Simulation summary

| Formula | Symmetry | Method | Result |
|---|---|---|---|
| CaZnOSe | P6₃mc | r2SCAN | hull distance 24 meV/atom; E_coh 4.24 eV atom⁻¹; mass per unit volume 4.45 g/cm3 |
| Ca₂Zn₂Sb₃ | C2/m | r²SCAN+rVV10 | hull distance 8 meV/atom; E_coh 3.03 eV atom⁻¹; mass per unit volume 5.25 g/cm3; formation enthalpy with spin-orbit coupling -0.714 eV atom⁻¹ |
| MnCr2GeSe6 | R3 | r2SCAN | hull distance 125 meV/atom; E_coh 3.52 eV atom⁻¹; mass per unit volume 5.59 g/cm3 |
| AgCu₂RuF₈ | P-1 | r²SCAN+U | hull distance 57 meV/atom; mass per unit volume 5.17 g/cm3 |
| SrCaVF6 | P-31c | r²SCAN+U | hull distance 74 meV/atom; mass per unit volume 3.41 g/cm3 |
| mullite-type YMn₂O₅ | - | r²SCAN+U | hull distance 0.0 meV/atom; mass per unit volume 5.28 g/cm3 |
| MgAl₂Te₂Se₂ | C2 | r²SCAN+rVV10 | hull distance 14 meV/atom; E_coh 3.72 eV atom⁻¹; mass per unit volume 4.07 g/cm3; formation enthalpy with spin-orbit coupling -0.899 eV atom⁻¹ |
| Tl₂RuOF₅ | I4mm | r2SCAN | hull distance 29 meV/atom; E_coh 3.84 eV atom⁻¹; mass per unit volume 6.58 g/cm3; formation enthalpy with spin-orbit coupling -1.832 eV atom⁻¹ |
| CeAl₄C₄ | I4/m | r2SCAN | hull distance 20 meV/atom; E_coh 5.72 eV atom⁻¹; mass per unit volume 4.44 g/cm3 |
| CdI₂Cl₈ | C2/c | r²SCAN+rVV10 | hull distance 27 meV/atom; E_coh 1.96 eV atom⁻¹; mass per unit volume 3.34 g/cm3; formation enthalpy with spin-orbit coupling -0.622 eV atom⁻¹ |
| Mg3Ta2O8 | Cmce | r2SCAN | hull distance 77 meV/atom; E_coh 6.40 eV atom⁻¹; mass per unit volume 6.00 g/cm3; formation enthalpy with spin-orbit coupling -3.029 eV atom⁻¹ |
| Li₆TlNbO₆ | R-3m | r2SCAN | hull distance 26 meV/atom; E_coh 4.69 eV atom⁻¹; mass per unit volume 5.08 g/cm3; formation enthalpy with spin-orbit coupling -2.182 eV atom⁻¹ |
| K₂Li₃I₅ | C2/m | r²SCAN+rVV10 | hull distance 3 meV/atom; E_coh 2.89 eV atom⁻¹; mass per unit volume 3.62 g/cm3; formation enthalpy with spin-orbit coupling -1.479 eV atom⁻¹ |
| Tl4ThSe4 | C2/m | r²SCAN+rVV10 | hull distance 0.0 meV/atom; E_coh 3.95 eV atom⁻¹; mass per unit volume 8.10 g/cm3; formation enthalpy with spin-orbit coupling -0.948 eV atom⁻¹ |
| Bi₂CuPaS₆ | R3 | r²SCAN+rVV10 | hull distance 79 meV/atom; E_coh 4.28 eV atom⁻¹; mass per unit volume 5.98 g/cm3; formation enthalpy with spin-orbit coupling -0.769 eV atom⁻¹ |
| Li₆O(AsO₄)I | F-43m | r2SCAN | hull distance 23 meV/atom; E_coh 4.07 eV atom⁻¹; mass per unit volume 3.44 g/cm3; formation enthalpy with spin-orbit coupling -1.930 eV atom⁻¹ |